compound & symmetry & case & theory & ΔHf [eV atom⁻¹] \\
\hline
Sn2Lu2O7 & No. 227 & - & r2SCAN meta-GGA & -2.79 \\
Ta2WO6 & P42/mnm & - & DFT (PBEsol) & -2.42 \\
ScYN2 & No. 123 & 1 + 1 superlattice & r2SCAN meta-GGA & -2.03 \\
SnAlAgSc & No. 47 & - & HSE06 hybrid DFT & -0.38 \\